Computed values

crystal; symmetry; theory; cohesive energy correction ΔE_coh from diffusion quantum Monte Carlo [eV per atom]
Sr3SiO5; I4/mcm; diffusion Monte Carlo on cohesion (with LDA's fixed nodes, against r²SCAN); -0.02
ScSBr; No. 59; diffusion Monte Carlo on cohesion (with LDA's fixed nodes, against r²SCAN+rVV10); -0.21